First-principles data

Calculations on KGaO₂ (Pna2₁) with r2SCAN meta-GGA (remark: without LO-TO splitting) yield a maximum zone-center phonon frequency (no LO-TO splitting) of 789 cm^-1.
Calculations on PdPt₂Cu (R-3m) with r2SCAN meta-GGA yield an abs(m_spin) on Pd (SOC) of 0.28 μ_B and a total spin moment (SOC included) of 0.45 μB per formula unit.
Calculations on Ag₃ZrNbS₅ (Pc) with r2SCAN+rVV10 yield a V/N of 20.4 Å³/atom.
Calculations on Co2FeRhSe6 (R3) with r2SCAN meta-GGA yield a cobalt 3d density of states at the Fermi energy per eV per cobalt atom of 0.35, an iron 3d density of states at the Fermi energy per eV per iron atom of 0.36, a rhodium 4d density of states at the Fermi energy per eV per rhodium atom of 0.15 and a selenium 4p density of states at the Fermi energy per eV per selenium atom of 0.19.
Calculations on the (0001) surface of SrZnSi (P63/mmc) (ending in half a plane of Sr over ZnSi) with r2SCAN meta-GGA yield a direction-averaged surface stress (tensile positive) of -0.2 N/m.
Calculations on BaNd2O4 (Pnma) (at 300 K) with r2SCAN meta-GGA yield a frequency at 50% cumulative lattice thermal conductivity of 51 cm^-1 and a frequency at 90% cumulative lattice thermal conductivity of 133 cm^-1.
With r2SCAN with spin–orbit coupling, we obtain for n-type carriers in CaTi₂O₅ (Pmmn) a thermoelectric power at 900 K and a carrier density of 1e+18 cm⁻³ of -712 μV/K, a thermoelectric power at 900 K and a carrier density of 1e+19 cm⁻³ of -514 μV/K, a thermoelectric power at 900 K and a carrier density of 1e+20 cm⁻³ of -316 μV/K and a thermoelectric power at 900 K and a carrier density of 1e+21 cm⁻³ of -125 μV/K.
With GLLB-SC, we obtain for Sr₂AsF (R-3m) a theoretical E_g^dir of 2.926 eV.
With DFT (PBEsol), we obtain for AgSbH₆ (P4/mmm) (P4/mmm order with 33% unlike pairs) an average DOS within approximately ±0.4 eV of the Fermi level of 0.145 states/eV per atom and an energy difference ΔE with respect to the Fm-3m ordered configuration of 68.21 meV/atom.
With r2SCAN+U, we obtain for a configurationally random alloy of LuVₓNi₁₋ₓO₃ (x = 0.125) (Pnma) a mixing energy of -45.5 meV/atom, a solid-solution interaction parameter W of -2.081 eV per shared site, a spin magnetisation per atom of 0.22 μB/atom, a mass density of 8.92 g/cm3 and an excess volume relative to Vegard's law of 0.8 %.
Calculations on valence-band holes in CdAs₂ (I4₁22) with HSE06 with spin–orbit coupling yield a thermoelectric power at 300 K and a carrier density of 1e+18 cm⁻³ of 474 μV/K, a thermoelectric power at 300 K and a carrier density of 1e+19 cm⁻³ of 297 μV/K, a thermoelectric power at 300 K and a carrier density of 1e+20 cm⁻³ of 161 μV/K and a thermoelectric power at 300 K and a carrier density of 1e+21 cm⁻³ of 42 μV/K.
With diffusion Monte Carlo on cohesion (with LDA's fixed nodes, against r2SCAN+rVV10), we obtain for (C₄H₄N₂)(C₂I₂) (P-1) a diffusion Monte Carlo correction to the cohesive energy of -0.03 eV atom⁻¹.
With HSE06 hybrid DFT, we obtain for fluorine on the oxygen site in CrO₃ (Ama2) (site 4b at 0.25 0.28 0.13) a trap level E_t − E_v (+/0) of 1.36 eV and a trap depth E_c − E_t (+/0) of 2.06 eV.
With r2SCAN shifted to the HSE06 gap, we obtain for HoAgS₂ (P4₁2₁2) (remark: 4f levels left out) a theoretical absorption onset relative to the band gap of 0.32 eV, an absorption threshold for vertical transitions at α = 10 μm⁻¹ of 3.49 eV, an α at 589 nm (direct transitions only) of 0.00 per μm and a theoretical maximum power conversion efficiency of a 0.5 μm thick solar cell from direct absorption of 5.4 %.
With r2SCAN meta-GGA, we obtain for BaSc2F8 (C2/m) a percent change in lattice parameter a per 1% change in volume of 0.28, a per cent change in b-axis length for a unit-cell volume change of 1 per cent of 0.36 and a percent change in lattice parameter c per 1% change in volume of 0.33.
Calculations on MgV₂O₄ (I4₁/a) with spin-polarised G0W0 from HSE06 (with PBEsol+U's spin-orbit coupling added) yield a conduction band edge spin splitting (HSE06+G0W0 with SOC) of 0.00 eV, a SOC-corrected G₀W₀ bandgap (HSE06 starting point) of 3.25 eV and an onset of unoccupied d states measured from E_C (G0W0+SOC, HSE06 starting point) of 0.00 eV.